zinc silicate phase II / GGA-PBE / unit-cell volume (28 atoms): 329.3 Å³ / volume per atom: 11.76 Å³
KTlSeS (space group Ima2) / r2SCAN+D3(BJ) / conventional cell volume (Z = 4): 431.7 Å³
CoMn₂WO₆ (space group R3) / r2SCAN+U / unit cell volume (hexagonal axes, 30 atoms): 338.1 Å³ / volume per atom: 11.27 Å³
SrMg3Cl8 (space group R-3m) / r2SCAN+rVV10 / volume of the unit cell (hexagonal axes): 936.7 Å³ / number of atoms in the cell: 36